Calculated properties

According to r2SCAN+rVV10, Tl3Br7F (space group Cm) has a net moment of 0.87 μB/formula unit.

According to PBEsol, intermetallic BaCo3Ni2 (space group P6/mmm) (remark: another spin order may be lower) has a total spin moment of 5.49 μB per formula unit.

At the r2SCAN level, Li2EuN2 (lithium europium nitride) (space group P-3m1) shows a net moment m per formula unit of 5.0 μ_B.

According to PBEsol, intermetallic ScCoAgZn (space group Imm2) (remark: another spin order may be lower) has a magnetic moment per formula unit of 0.50 μB.

At the r2SCAN level, hauerite (MnS2) (space group Pa-3) shows a total spin moment of 0.00 μB per formula unit.

According to r2SCAN+U, Sr2MnSi2O7 (space group P-421m) has a total spin moment per formula unit of 0.00 μB.

According to PBE+U, Bi3CrNbO9 (bismuth chromium niobium oxide) (space group P21) (remark: another spin order may be lower) has a magnetic moment of 2.00 μB/formula unit.

At the r2SCAN level, intermetallic TaCdPbBi (space group P4/nmm) shows a net moment of 0.00 μB/formula unit.

At the TM level, intermetallic VFe2Sn3 (space group Cmmm) (remark: another spin order may be lower) shows a net moment m per formula unit of 4.95 μ_B.

At the r2SCAN+rVV10 level, Cs4Te3Se (space group Pbam) shows a net moment per formula unit of 0.00 μB.

According to HSE06, La3ThW6O24 (lanthanum thorium tungsten oxide) (space group P-1) has a net magnetic moment of 0.00 μB/formula unit.

According to r2SCAN, PrCd3As3 (praseodymium cadmium arsenide) (space group P63/mmc) (remark: 4f moments left out) has a magnetic moment of 0.00 μB per formula unit.

At the vdW-DF-cx level, Zr2Te3 (space group P63/mmc) shows a magnetic moment per formula unit of 0.00 μB.

According to HSE06+D3, α-Bi2O3 has a net moment per formula unit of 0.00 μB.

At the PBEsol level, Ag2ZrCl6 (silver zirconium chloride) (space group P-31m) shows a total moment μ_tot of 0.00 μB per formula unit.

According to r2SCAN+rVV10, Ca2VO4 (calcium vanadium oxide) (space group I4/mmm) (remark: other calculations of this phase find no net moment) has a magnetic moment of 0.99 μB/formula unit.

At the r2SCAN level, DyRuBeSi (space group P21/m) (remark: 4f moments left out) shows a magnetic moment per formula unit of 0.00 μB.

According to r2SCAN, Pb2InNpO8 (space group Cmmm) has a net moment of 0.00 μB/formula unit.

At the r2SCAN level, CoV2Se4 (cobalt vanadium selenide) (space group C2/m) (remark: the magnetic order is undecided) shows a net moment of 0.00 μB/formula unit.

At the r2SCAN level, Co2Si3P (space group Pn-3m) shows a net magnetic moment of 0.00 μB per formula unit.

According to r2SCAN, Ca2RhO4 (space group I41/acd) has a total magnetic moment of 1.00 μB/formula unit.

According to LDA+SOC, intermetallic Np2Ni2In (space group P4/mbm) (remark: not the ground state) has a magnetic moment of 5.63 μB per formula unit.

According to r2SCAN, K2Fe3As4 (potassium iron arsenide) (space group Ibam) has a magnetic moment of 0.00 μB/formula unit.

According to r2SCAN+U, Np2NCl3 (space group C2/m) has a magnetic moment of 0.00 μB per formula unit.

At the PBE+U level, CdMnSi2O6 (space group C2/c) (remark: another spin order may be lower) shows a total magnetic moment per formula unit of 5.0 μB.

According to r2SCAN, TaSbO4 (space group P21/c) has a total spin moment per formula unit of 0.00 μB.

At the r2SCAN level, PbBi6O4(PO4)4 (space group P-1) shows a magnetic moment per formula unit of 0.00 μB.

At the r2SCAN level, intermetallic W2Mo8Cr (space group C2/m) shows a total magnetic moment of 0.00 μB/formula unit.

According to r2SCAN, intermetallic NbZn5 (space group Cmmm) has a total moment μ_tot of 0.00 μB per formula unit.

According to r2SCAN, ilmenite CoMnO3 has a magnetic moment of 0.00 μB/formula unit.

According to r2SCAN, TmTiSbO6 (space group P312) (remark: 4f moments left out) has a net moment of 0.00 μB/formula unit.

At the r2SCAN+U level, CsNiScF6 (space group Imma) shows a total magnetic moment per formula unit of 0.00 μB.